Computed values

Task: estimate the r2SCAN, harmonic result for Sc3SeS2 [Immm].
Answer: r2SCAN frequency of the lowest optical mode at Γ (negative values denote imaginary frequencies) 58 1/cm, maximum Γ-point phonon frequency ω_max (r²SCAN, no non-analytic term correction) 326 1/cm, r2SCAN minimum phonon frequency ω_min over cell-doubling modes (< 0 if imaginary) -64 1/cm, r2SCAN most negative phonon frequency (0 if no imaginary modes) -64 1/cm and highest r2SCAN phonon frequency 328 1/cm

Task: estimate the r2SCAN+SOC result for free carriers (electrons) in Na2Cd(SO4)2 [C2/c].
Answer: peak relaxation-time-normalized power factor at 300 K 3.1 ×10¹⁰ W/(m K² s), peak relaxation-time-normalized power factor at 600 K 8.5 ×10¹⁰ W/(m K² s) and peak relaxation-time-normalized power factor at 900 K 15 ×10¹⁰ W/(m K² s)

Task: estimate the r2SCAN result for CaMgP [I4/mmm].
Answer: EFG Vzz (Ca) -0.15 ×10²¹ V/m², ηQ(Ca) 0.00, unsigned quadrupole coupling constant (QCC) of Ca 0.144 MHz, highest-frequency Ca NQR line 0.031 MHz, EFG Vzz (Mg) -0.98 ×10²¹ V/m² and ηQ(Mg) 0.21

Q: What does r2SCAN give for SmCuGa3 [I4mm]?
A: The average Bader volume per Sm atom is 19.3 Å3, the average Bader volume per Cu atom is 16.3 Å3 and the average Bader volume per Ga atom is 18.1 Å3.